DFT results

* PdRh2Sn in Fm-3m, cubic: r2SCAN formation energy -0.27 eV per atom
* CaPtO3 in Pnma: r2SCAN highest phonon frequency 656 cm-1, highest longitudinal phonon frequency at gamma 656 cm-1, mean phonon frequency 347 cm-1, Debye temperature of the mean phonon frequency 666 K, widest phonon gap 25 cm-1, zero point energy 64.5 meV/atom